First-principles data

Compound  Space group  Method  Remark  Result
Ca2MgSi2O7  P-421m  PBE0  -  cell volume 307.0 Å³; number of atoms in the cell 24
O12 Pb3 Ti1 Zr2  P2/c  r²SCAN+rVV10  -  cell volume 451.1 Å³; number of atoms in the cell 36
N1 Pb3 Sb1  Pm-3m  MACE-MPA-0 (machine-learned potential)  -  cell volume 131.4 Å³; number of atoms in the cell 5
Mn3 O5  C2/m  r²SCAN+U  -  cell volume (16 atoms) 181.3 Å³
Hg1 S1 Sc3  Pnma  r²SCAN+rVV10  -  cell volume 411.6 Å³; number of atoms in the cell 20
C2H8ClN5O  P-1  rVV10  -  cell volume (34 atoms) 322.6 Å³
ThAl2  P6/mmm  r²SCAN+rVV10  -  cell volume (3 atoms) 69.81 Å³
Co1 Ti1  P4/mmm  r²SCAN  -  cell volume (2 atoms) 26.68 Å³; volume per atom 13.34 Å³
Cl6 P1 Rb1  C2/m  LDA  -  cell volume (16 atoms) 402.7 Å³
Mg1 O6 Pm1 Si1 Sm1  P21  r²SCAN  -  cell volume (20 atoms) 213.0 Å³; volume per atom 10.65 Å³
Al2 Ba1 O7 Sb2  R32  r²SCAN  -  cell volume (hexagonal axes, Z = 3) 620.3 Å³
Ga1 Hf1 Pt1  P63/mmc  HISS+SOC  doubtful: it relaxed to a cell whose proportions differ from the given one's by over 8%  cell volume (Z = 2) 102.0 Å³; volume per atom 16.99 Å³
Ba4 Cu3 O7  I-43m  r²SCAN+U  -  cell volume 459.8 Å³; number of atoms in the cell 28; volume per atom 16.42 Å³
B6 C5 Hf2 Ta6  P-6m2  r²SCAN  -  cell volume (Z = 1) 198.9 Å³
Cd4 O8 Si1 Sn1  F-43m  optB86b-vdW  -  cell volume 730.9 Å³; number of formula units Z 4; volume per atom 13.05 Å³
LuTa3O9  P21/m  HSE06  -  cell volume (26 atoms) 299.0 Å³